AM05 run on ordered AlP0.25As0.25Sb0.5 (space group P-4m2) finished: theoretical energy gap = 0.66 eV
DFT (r2SCAN) run on Sc2RhPtIn4 (space group Amm2) finished: Drude plasma frequency = 4.01 eV, rms Fermi velocity ⟨v_F²⟩^(1/2) = 4.93 ×10⁵ m/s, product of electrical resistivity ρ and carrier mean free path λ = 15.8 ×10⁻¹⁶ Ω m², lowest plasma frequency ωp = 3.81 eV, maximum plasma energy ħω_p = 4.26 eV, resistivity scaling figure of merit ρλ for the best axis = 14.4 ×10⁻¹⁶ Ω m²
r²SCAN+SOC run on CaAuSb (space group P6_3/mmc), electrons (remark: The undoped crystal's own electrons and holes change the coefficient by 10 μV/K or more up to 10²⁰ per cm³ at 300 K, up to 10²⁰ at 600 K and up to 10²¹ at 900 K, and the second set's often at heavier doping and lower temperature too. Those values, of which some even have their sign reversed, hang on the overlap, and on giving electrons and holes the same relaxation time. r2SCAN can close a real gap) finished: S at carrier concentration 1e+18 cm⁻³ and T = 300 K = 28 μV K⁻¹, S at carrier concentration 1e+19 cm⁻³ and T = 300 K = 25 μV K⁻¹, S at carrier concentration 1e+20 cm⁻³ and T = 300 K = -49 μV K⁻¹, S at carrier concentration 1e+21 cm⁻³ and T = 300 K = -42 μV K⁻¹
DFT (r2SCAN) run on HfTiMnCo (space group P4mm) finished: formation energy = -0.22 eV per atom
DFT (r2SCAN) run on alpha-quartz SiO2 (space group P3221), As on Si's site next to As on Si's site (remark: the host may rearrange around As_Si–As_Si(0)) finished: pair binding energy for As_Si (q = -1) + As_Si (q = +1) -> (As_Si-As_Si) (q = 0) (positive if bound) = 2.01 eV
r²SCAN+rVV10 run on VW4Se10 (space group R3m), at 300 kelvin finished: frequency below which phonons contribute 50% of κL in 100 nm grains = 81 1/cm, frequency below which phonons contribute 90% of κL in 100 nm grains = 123 1/cm
DFT (r2SCAN) run on MgInGa2 (space group P4/mmm) finished: real part ε1 of the complex permittivity for 633 nm light = -39, ε″(633 nm) = 18
r²SCAN+U run on ordered Mg0.75Zn0.25V2O4 (space group C2) finished: one-dimensional r.m.s. amplitude of vibration of magnesium atoms at 298 K = 0.070 Å, one-dimensional r.m.s. amplitude of vibration of zinc atoms at 298 K = 0.072 Å, one-dimensional r.m.s. amplitude of vibration of vanadium atoms at 298 K = 0.062 Å, one-dimensional r.m.s. amplitude of vibration of oxygen atoms at 298 K = 0.070 Å
r²SCAN+rVV10 run on Sb3Te5 (space group C2/m) finished: density ρ = 6.34 g/cc, energy above the lowest-energy combination of other phases = 6 meV/atom, cohesive energy (E_coh) = 2.73 eV per atom
r²SCAN+U run on ordered W0.5Mo1.5O3 (space group R3) finished: mean atomic volume = 12.0 Å³/atom
r²SCAN+U shifted to the HSE06 gap run on Ba4FeTi2O10 (space group Cmce) finished: direct absorption edge (α = 1 μm⁻¹) = 3.73 eV, theoretical absorption onset energy minus bandgap = 0.45 eV, direct absorption edge (α = 10 μm⁻¹) = 3.86 eV, direct contribution to the absorption coefficient at 589 nm = 0.00 per μm, theoretical maximum power conversion efficiency of a 0.5 μm thick solar cell from direct absorption = 0.5 %
r²SCAN+U run on Rb2Ni2O5 (space group C2) finished: density ρ = 4.00 g/cc, energy above the lowest-energy combination of other phases = 289 meV/atom
DFT (r2SCAN) run on CuZnAlSe3 (space group Cm) finished: lowest zone-center optical phonon frequency (negative if imaginary) = 60.42 1/cm
hybrid DFT (HSE06) run on CuCoGeS4 (space group Imma) finished: theoretical direct band gap = 0.96 eV, theoretical fundamental gap including spin–orbit effects = 0.94 eV
DFT (r2SCAN) run on V12Cu3Ga4AlN4 (2-1-13) surface (space group R3) finished: surface energy σ = 2.67 J m⁻²
DFT (r2SCAN) run on Ba2Au6GaBi (space group C2/m) finished: interband part of Im ε(ω) at a photon energy of 0.5 eV = 72, interband part of Im ε(ω) at a photon energy of 0.75 eV = 50, interband part of Im ε(ω) at a photon energy of 1 eV = 33, interband part of Im ε(ω) at a photon energy of 1.25 eV = 28, interband part of Im ε(ω) at a photon energy of 1.5 eV = 24, interband part of Im ε(ω) at a photon energy of 2 eV = 14
r²SCAN+SOC run on Hf2N2S (space group P-3m1), electrons finished: S at carrier concentration 1e+18 cm⁻³ and T = 300 K = -456 μV K⁻¹, S at carrier concentration 1e+19 cm⁻³ and T = 300 K = -262 μV K⁻¹, S at carrier concentration 1e+20 cm⁻³ and T = 300 K = -99 μV K⁻¹, S at carrier concentration 1e+21 cm⁻³ and T = 300 K = -25 μV K⁻¹
r²SCANh run on Cd4HgZnSe6 (space group P3m1) finished: theoretical widest gap in the density of states around EF = 1.121 eV, theoretical highest occupied to lowest unoccupied eigenvalue gap = 1.121 eV
DFT (LDA) run on Hf4InSnN2 (space group P-6m2) finished: formation energy = -1.41 eV per atom
TM run on LaSnSbO6 (space group P-31m) finished: harmonic mean of the directional hole effective masses = 2.394 m_0, energy relative to the P312 ordering = 38.65 meV/atom
DFT (r2SCAN) run on Ir8PdZnB6 (space group Pmmm), 193Ir Mössbauer spectrum finished: mean isomer shift δ with respect to metallic iridium = -0.45 mm/s
HSE06+SOC run on defect chalcopyrite HgAl2S4, holes finished: S at carrier concentration 1e+18 cm⁻³ and T = 300 K = 749 μV K⁻¹, S at carrier concentration 1e+19 cm⁻³ and T = 300 K = 551 μV K⁻¹, S at carrier concentration 1e+20 cm⁻³ and T = 300 K = 356 μV K⁻¹, S at carrier concentration 1e+21 cm⁻³ and T = 300 K = 174 μV K⁻¹
DD-r²SCANH with spin-orbit coupling run on TlSrF5 (space group C2/c) finished: energy by which the lowest direct gap exceeds the band gap with the DD-r2SCANH functional = 0.08 eV
DFT (r2SCAN) run on Rb2HgB9Se9 (space group P-1) finished: nearest-neighbour spacing d(B–B) = 1.76 Å, distance between the nearest boron and selenium atoms = 1.92 Å, distance between the nearest mercury and selenium atoms = 2.56 Å, distance between the nearest rubidium and selenium atoms = 3.46 Å